Simulation summary

## Zn-Ga-Al compound Zn7GaAl4 in P-3m1, No. 164
r2SCAN results
remark: metallic, and in good metals electrons carry most of the heat
bulk-to-shear modulus ratio: 3.18
vl: 4.60 km/s
transverse sound velocity: 2.16 km/s
mean acoustic wave velocity: 2.44 km/s
Debye temperature θD: 293 K
minimum lattice thermal conductivity κ_min: 0.81 W/mK

## cubic perovskite thallium manganese chloride in Pm-3m, No. 221
r2SCAN+U+rVV10 results
bulk-to-shear modulus ratio: 2.03
vl: 3.75 km/s
transverse sound velocity: 2.04 km/s
mean acoustic wave velocity: 2.28 km/s
Debye temperature θD: 233 K
minimum lattice thermal conductivity κ_min: 0.51 W/mK

## ilmenite sodium niobate
r2SCAN results
bulk-to-shear modulus ratio: 2.00
vl: 5.84 km/s
transverse sound velocity: 3.20 km/s
mean acoustic wave velocity: 3.57 km/s
Debye temperature θD: 454 K
minimum lattice thermal conductivity κ_min: 1.2 W/mK

## CaFeF6 in P-1
r2SCAN+U results
bulk-to-shear modulus ratio: 1.18
vl: 3.48 km/s
transverse sound velocity: 2.19 km/s
mean acoustic wave velocity: 2.41 km/s
Debye temperature θD: 299 K
minimum lattice thermal conductivity κ_min: 0.76 W/mK

## Sc-Ga-Sn compound Sc4Ga3Sn in Pmm2, No. 25
r2SCAN results
remark: metallic, and in good metals electrons carry most of the heat
bulk-to-shear modulus ratio: 1.66
vl: 5.40 km/s
transverse sound velocity: 3.12 km/s
mean acoustic wave velocity: 3.46 km/s
Debye temperature θD: 374 K
minimum lattice thermal conductivity κ_min: 0.85 W/mK

## Y8CN3S4 in R-3m, No. 166
r2SCAN results
remark: metallic, and in good metals electrons carry most of the heat
bulk-to-shear modulus ratio: 1.46
vl: 6.73 km/s
transverse sound velocity: 4.03 km/s
mean acoustic wave velocity: 4.46 km/s
Debye temperature θD: 506 K
minimum lattice thermal conductivity κ_min: 1.2 W/mK

## La4As2PS in P2/m, No. 10
r2SCAN+rVV10 results
remark: metallic, and in good metals electrons carry most of the heat
bulk-to-shear modulus ratio: 1.68
vl: 4.93 km/s
transverse sound velocity: 2.84 km/s
mean acoustic wave velocity: 3.15 km/s
Debye temperature θD: 310 K
minimum lattice thermal conductivity κ_min: 0.64 W/mK

## CuCdAlTe3 in Cm
r2SCAN+rVV10 results
bulk-to-shear modulus ratio: 2.48
vl: 3.81 km/s
transverse sound velocity: 1.95 km/s
mean acoustic wave velocity: 2.19 km/s
Debye temperature θD: 211 K
minimum lattice thermal conductivity κ_min: 0.45 W/mK

## Mg-Rh-Ag-Au compound Mg4RhAgAu2 in R-3m, No. 166
r2SCAN results
remark: metallic, and in good metals electrons carry most of the heat
bulk-to-shear modulus ratio: 2.78
vl: 4.02 km/s
transverse sound velocity: 1.98 km/s
mean acoustic wave velocity: 2.23 km/s
Debye temperature θD: 259 K
minimum lattice thermal conductivity κ_min: 0.68 W/mK

## Ta-Co-Ru compound Ta2Co3Ru3 in Pmmm, No. 47
r2SCAN results
remark: metallic, and in good metals electrons carry most of the heat
bulk-to-shear modulus ratio: 1.88
vl: 5.49 km/s
transverse sound velocity: 3.06 km/s
mean acoustic wave velocity: 3.41 km/s
Debye temperature θD: 426 K
minimum lattice thermal conductivity κ_min: 1.1 W/mK

## La2CoRuO6 (lanthanum cobalt ruthenium oxide) in P21/c, No. 14
r2SCAN+U results
bulk-to-shear modulus ratio: 3.09
vl: 5.80 km/s
transverse sound velocity: 2.76 km/s
mean acoustic wave velocity: 3.10 km/s
Debye temperature θD: 398 K
minimum lattice thermal conductivity κ_min: 1.2 W/mK

## GaZn2SiAs4 in I-42m, No. 121
r2SCAN results
remark: metallic, and in good metals electrons carry most of the heat
bulk-to-shear modulus ratio: 2.59
vl: 4.67 km/s
transverse sound velocity: 2.36 km/s
mean acoustic wave velocity: 2.64 km/s
Debye temperature θD: 281 K
minimum lattice thermal conductivity κ_min: 0.67 W/mK

## Ti-Pt-Ga compound Ti3Pt2Ga4 in C2/m, No. 12
r2SCAN results
remark: metallic, and in good metals electrons carry most of the heat
bulk-to-shear modulus ratio: 1.97
vl: 5.06 km/s
transverse sound velocity: 2.79 km/s
mean acoustic wave velocity: 3.11 km/s
Debye temperature θD: 370 K
minimum lattice thermal conductivity κ_min: 0.95 W/mK

## Ca3Zn3Ga in C2/m
r2SCAN results
remark: metallic, and in good metals electrons carry most of the heat
bulk-to-shear modulus ratio: 1.87
vl: 4.32 km/s
transverse sound velocity: 2.41 km/s
mean acoustic wave velocity: 2.69 km/s
Debye temperature θD: 278 K
minimum lattice thermal conductivity κ_min: 0.61 W/mK

## MnTi2S6 (manganese titanium sulfide) in C2/m, No. 12
r2SCAN+rVV10 results
bulk-to-shear modulus ratio: 1.95
vl: 4.46 km/s
transverse sound velocity: 2.46 km/s
mean acoustic wave velocity: 2.74 km/s
Debye temperature θD: 303 K
minimum lattice thermal conductivity κ_min: 0.72 W/mK

## Sc-Zr-Ag compound ScZr2Ag in Pmma, No. 51
r2SCAN results
remark: metallic, and in good metals electrons carry most of the heat
bulk-to-shear modulus ratio: 2.77
vl: 4.55 km/s
transverse sound velocity: 2.24 km/s
mean acoustic wave velocity: 2.52 km/s
Debye temperature θD: 268 K
minimum lattice thermal conductivity κ_min: 0.64 W/mK

## La2N2S in C2/c, No. 15
r2SCAN results
bulk-to-shear modulus ratio: 1.67
vl: 5.29 km/s
transverse sound velocity: 3.05 km/s
mean acoustic wave velocity: 3.39 km/s
Debye temperature θD: 377 K
minimum lattice thermal conductivity κ_min: 0.89 W/mK

## BiO(NO3) in Aem2
r2SCAN+rVV10 results
bulk-to-shear modulus ratio: 1.85
vl: 3.41 km/s
transverse sound velocity: 1.91 km/s
mean acoustic wave velocity: 2.13 km/s
Debye temperature θD: 269 K
minimum lattice thermal conductivity κ_min: 0.73 W/mK

## Pd-Pt-Zn compound PdPt6Zn2 in C2/m, No. 12
r2SCAN results
remark: metallic, and in good metals electrons carry most of the heat
bulk-to-shear modulus ratio: 3.95
vl: 4.15 km/s
transverse sound velocity: 1.81 km/s
mean acoustic wave velocity: 2.04 km/s
Debye temperature θD: 247 K
minimum lattice thermal conductivity κ_min: 0.71 W/mK

## La6AuSe5 (lanthanum gold selenide) in C2/m, No. 12
r2SCAN+rVV10 results
remark: metallic, and in good metals electrons carry most of the heat
bulk-to-shear modulus ratio: 2.13
vl: 4.09 km/s
transverse sound velocity: 2.20 km/s
mean acoustic wave velocity: 2.46 km/s
Debye temperature θD: 239 K
minimum lattice thermal conductivity κ_min: 0.51 W/mK

## Sn4BiTe2Se in P2/m, No. 10
r2SCAN+rVV10 results
remark: metallic, and in good metals electrons carry most of the heat
bulk-to-shear modulus ratio: 2.33
vl: 3.38 km/s
transverse sound velocity: 1.76 km/s
mean acoustic wave velocity: 1.97 km/s
Debye temperature θD: 189 K
minimum lattice thermal conductivity κ_min: 0.40 W/mK

## C20H32Ag2N6O6P2 in P-1, No. 2
r2SCAN+rVV10 results
bulk-to-shear modulus ratio: 3.11
vl: 3.87 km/s
transverse sound velocity: 1.84 km/s
mean acoustic wave velocity: 2.07 km/s
Debye temperature θD: 297 K
minimum lattice thermal conductivity κ_min: 0.98 W/mK

## Nb6VRh in I4/mmm
r2SCAN results
remark: metallic, and in good metals electrons carry most of the heat
bulk-to-shear modulus ratio: 3.02
vl: 5.49 km/s
transverse sound velocity: 2.63 km/s
mean acoustic wave velocity: 2.96 km/s
Debye temperature θD: 343 K
minimum lattice thermal conductivity κ_min: 0.91 W/mK

## Ca-Sc-Ga compound Ca3ScGa4 in P4/mmm, No. 123
r2SCAN results
remark: metallic, and in good metals electrons carry most of the heat
bulk-to-shear modulus ratio: 1.67
vl: 4.67 km/s
transverse sound velocity: 2.70 km/s
mean acoustic wave velocity: 2.99 km/s
Debye temperature θD: 315 K
minimum lattice thermal conductivity κ_min: 0.70 W/mK